Calculated properties

Boltzmann equation in r2SCAN predicts that Sc2InO in Cmcm (remark: without scattering by electrons; metallic, and in good metals electrons carry most of the heat; the lattice part leaves out scattering by electrons, so may be too high) has a κph anisotropy ratio (max/min, 300 K, r2SCAN-BTE) of 2.91, a lowest directional κL at room temperature (r2SCAN, phonon BTE) of 4.74 W/mK and an average κL (r2SCAN, 300 K) of 10.41 W/mK.
Boltzmann equation in r2SCAN+rVV10 gives the calcium bismuth scandium oxide Ca2BiScO6 in P21/c, monoclinic a κph anisotropy ratio (max/min, 300 K, r2SCAN-BTE) of 1.16, a lowest directional κL at room temperature (r2SCAN, phonon BTE) of 4.23 W/mK, a mean fractional phonon linewidth ⟨Γ/ω⟩ at room temperature from vdW-corrected r²SCAN of 2.4 % and an average lattice thermal conductivity at room temperature from the Boltzmann transport equation with r2SCAN of 4.46 W/mK.